| Crystal | Symmetry | Method | Result |
|---|---|---|---|
| RbOH | Cmc2$_1$ | r2SCAN | number of electrons in occupied 4p states per Rb atom 6.0; rubidium 4p band centre (filled states only, valence band top at zero) -9.46 eV; number of electrons in occupied 2p states per O atom 5.2; oxygen 2p band centre (filled states only, valence band top at zero) -1.25 eV; number of electrons in occupied 1s states per H atom 0.3; hydrogen 1s band centre (filled states only, valence band top at zero) -4.09 eV |
| VCrIr$_6$ | P$\bar{6}$m2 | r2SCAN | lattice parameter a 5.410 angstrom; unit-cell parameter c 4.301 angstrom |